Computed values

Formula & Space group & Theory & Result \\
\hline
Eu2Au2Pb & P4/mbm & PBE+U & conventional cell volume (Z = 2) 283.4 Å³ \\
monoclinic Nb$_{5}$Ta$_{6}$ & C2/m & PET-OMAD-S (machine-learned potential) & conventional cell volume 387.7 Å³; number of atoms in the cell 22 \\
rhombohedral cobalt metastannate & R3c & r2SCAN+U & conventional cell volume (hexagonal axes) 338.4 Å³; number of formula units Z 6 \\
2H-NbSe2 & P63/mmc & rVV10 & conventional cell volume (Z = 2) 138.3 Å³ \\
SnSi5 & C222 & PBEsol & conventional cell volume (24 atoms) 530.4 Å³ \\
monoclinic Zn$_{2}$STe & C2 & PBEsol & conventional cell volume 186.7 Å³; number of formula units Z 2 \\
Li2Zn2NP & R3m & PBEsol & conventional cell volume (hexagonal axes, 18 atoms) 223.1 Å³ \\
tetragonal CuAl$_{2}$ & P4/mmm & MACE-MPA-0 (machine-learned potential) & conventional cell volume (Z = 1) 49.86 Å³ \\